Calculated properties

* GaAl3In2As4P2 (space group Cm): HSE06 conventional cell volume (24 atoms) 571.7 Å³
* SnAu4Sb3 (space group Pm-3m): r2SCAN cell volume V 185.1 Å³, number of atoms in the cell 8
* MoSiC2 (space group P6_3mc): PBE cell volume (Z = 2) 94.09 Å³
* ZrAsBr (space group P3m1): MACE-MPA-0+D3(BJ) (machine-learned potential) unit cell volume 76.60 Å³, number of atoms in the cell 3
* HgSO4 (space group F-43m): LDA volume of the conventional unit cell (Z = 4) 584.7 Å³
* HfV4CN4 (space group R3m): PBEsol volume of the unit cell (hexagonal axes, 30 atoms) 273.7 Å³, volume per atom 9.123 Å³
* ZnLiNaSe2 (space group P3m1): WC cell volume V 103.3 Å³, number of atoms in the cell 5
* CaLiCsF4 (space group P4/mmm): rVV10 conventional cell volume 139.2 Å³, number of formula units Z 1
* Sn8AuSb (space group C222): PET-OMAD-S (machine-learned potential) conventional cell volume (Z = 2) 531.8 Å³
* Ti2SbS (space group R3m): r2SCAN volume of the unit cell (hexagonal axes, Z = 3) 213.2 Å³
* MgO2 (space group P63/mmc): HSE06 volume of the unit cell 59.46 Å³, number of formula units Z 2
* Ni2YLaGe4 (space group Amm2): PBEsol unit-cell volume (16 atoms) 288.3 Å³, volume per atom 18.02 Å³
* PtCo5MoTa (space group Amm2): EAM (force field) (remark: doubtful: it relaxed to a cell whose proportions differ from the given one's by over 8%) conventional cell volume 203.5 Å³, number of atoms in the cell 16, volume per atom 12.72 Å³
* PtNbGe (space group Pnma): r2SCAN+SOC unit cell volume 192.0 Å³, number of formula units Z 4, volume per atom 16.00 Å³
* NiPtY (space group P-62m): r2SCAN volume of the conventional unit cell (Z = 3) 156.9 Å³
* Hf3SiN4 (space group Pm-3m): PBEsol unit cell volume 90.35 Å³, number of atoms in the cell 8, volume per atom 11.29 Å³
* paraelectric lithium niobate (space group R-3c): AM05 unit cell volume (hexagonal axes) 326.0 Å³, number of formula units Z 6, volume per atom 10.87 Å³
* Nb2C (diniobium carbide) (space group Pnnm): rev-vdW-DF2 unit-cell volume 83.39 Å³, number of formula units Z 2
* α-yttrium trialuminide: r2SCAN cell volume V (Z = 2) 156.8 Å³
* NiBa3O4 (space group R-3): r2SCANh cell volume V (hexagonal axes, Z = 6) 884.2 Å³, volume per atom 18.42 Å³
* CdCuLaAs2 (space group P3m1): r2SCAN+rVV10 conventional cell volume 114.2 Å³, number of atoms in the cell 5, volume per atom 22.85 Å³
* Al5Fe (space group I4/mcm): r2SCAN unit cell volume (24 atoms) 376.1 Å³
* Hf5Te4 (space group I4/m): r2SCAN+rVV10 conventional cell volume (Z = 2) 428.9 Å³
* NiPtFe5Mn (space group Amm2): PBEsol cell volume V (Z = 2) 190.8 Å³, volume per atom 11.92 Å³